Simulation summary

formula & symmetry & functional & formation energy per atom [eV/atom] \\
\hline
tetragonal Rb₂MgNiF₆ & P4/mmm & r²SCAN+U & -3.10 \\